First-principles data

| Formula | Space group | Case | Functional | Remark | Result |
|---|---|---|---|---|---|
| cubic BeCuP | #216 | - | MACE-MPA-0+D3(BJ) (machine-learned potential) | - | bulk modulus 134 GPa |
| La3GeSi | Pmmn | - | r2SCAN | - | formation energy -0.7 eV per atom |
| Mg4Ru5P2 | Pbam | - | r2SCAN | - | mean Bader basin volume (Mg) 5.8 Å³; mean Bader basin volume (Ru) 22.9 Å³; mean Bader basin volume (P) 13.1 Å³ |
| rhombohedral CdCN2(11-20) on cubic ScAuSn(110) | - | - | r²SCAN+rVV10 with HSE06 band edges | - | valence offset (film less substrate) -2.21 eV; conduction offset (film less substrate) 1.24 eV |
| Cs4Np3O10 | I4/mmm | - | r2SCAN | - | formation energy -2.8 eV per atom |
| monoclinic Ba2Pd6AlGe | #12 | - | r2SCAN | - | plasma frequency 2.96 eV; rms Fermi velocity 4.41 ×10⁵ m/s; resistivity times mean free path 27.9 ×10⁻¹⁶ Ω m²; lowest plasma frequency 2.51 eV; highest plasma frequency 3.35 eV; resistivity times mean free path along best axis 21.7 ×10⁻¹⁶ Ω m² |
| orthorhombic C5H5CuN3O5 | #62 | - | r²SCAN+rVV10 | - | bulk modulus 34 GPa |
| orthorhombic Cd3F4 | #65 | - | HSE06 | - | calculated band gap 0.0 eV |
| orthorhombic WTiMo2C4 | #25 | - | PBEsol | - | lowest optical phonon at the zone centre (negative if imaginary) 131.5 cm⁻¹ |
| monoclinic C6H6ClN3 | #14 | - | r²SCAN+rVV10 | - | field gradient Vzz (Cl) -2.95 ×10²¹ V/m²; field gradient's asymmetry (Cl) 0.31; quadrupole coupling size (Cl) 5.83 MHz; highest NQR line (Cl) 2.96 MHz |
| orthorhombic CoGe | #62 | -2% equibiaxial strain in (010) | r2SCAN | - | volume 13 Å³ per atom |
| orthorhombic ScVCo2Sb2 | #31 | - | r2SCAN | - | largest longitudinal e 1.44 C/m²; largest longitudinal d 9.9 pC/N; largest shear d 17.8 pC/N; size of hydrostatic d 1.6 pC/N; largest longitudinal g 34.3 mV m/N; largest thickness coupling k2 3.2 % |
| Na4Mn3TaS8 | R-3m | - | r2SCAN | - | magnetisation 0.18 T; spin polarisation at Fermi level 37 % |
| orthorhombic AgPuO3 | #62 | - | r²SCAN+U | - | formation energy -2.1 eV per atom |
| Ta-doped Ru at 850 K | - | - | r2SCAN | - | free energy of segregation to grain boundaries -0.294 eV; segregation energy at the deepest site -0.303 eV; volume added per dissolved atom 4.084 Å³ |
| rhombohedral CaZrO3 | #148 | - | r2SCAN | - | rms displacement along one axis at 298 K (Ca) 0.079 Å; rms displacement along one axis at 298 K (Zr) 0.064 Å; rms displacement along one axis at 298 K (O) 0.081 Å |
| W2N3 | Cm | neutral W interstitial, 30-atom cell | PBEsol | doubtful: the average over energy may be far from the value at the Fermi level itself, and can even change the other way | density of states within about 0.4 eV of the Fermi level 0.239 states/eV per atom |
| K3NaIrO6 | R-3c | - | r2SCAN | - | mean Bader basin volume (K) 19.1 Å³; mean Bader basin volume (Na) 8.8 Å³; mean Bader basin volume (Ir) 9.5 Å³; mean Bader basin volume (O) 16.2 Å³ |
| diamond cubic Si | Fd-3m | Sb on Si's site next to interstitial Si | HSE06 | Sb_Si–Si_i(+1) is lower with its parts further apart | transition level above valence band (+2/+1) 0.35 eV; transition level below conduction band (+2/+1) 0.79 eV; transition level above valence band (+1/0) 0.81 eV; transition level below conduction band (+1/0) 0.34 eV |
| monoclinic KGeWO5 | #15 | - | r²SCAN+U shifted to the HSE06 gap | - | refractive index at long wavelengths 2.14; electronic permittivity 4.57; refractive index at 589 nm 1.98; birefringence at long wavelengths 0.345; birefringence at 589 nm 0.660; onset of direct absorption at 1 per μm 1.31 eV |
| Y2BeSi3 | P6/mmm | (20-21) surface | r2SCAN | - | work function 4.1 eV |
| tetragonal Ti6RhCu | #139 | - | LDA | - | density of states within about 0.2 eV of the Fermi level 0.992 states/eV per atom |
| ZrSnF6 | P2/c | (010) surface | r²SCAN+rVV10 | - | surface energy 0.2 J/m² |
| I-42d AgInS2(110) on I-42d AgInSe2(110), fit 2 | - | - | r²SCAN+rVV10 | - | work of separation 1.02 J/m²; shortest distance across 2.50 Å; interface dipole 0.09 eV |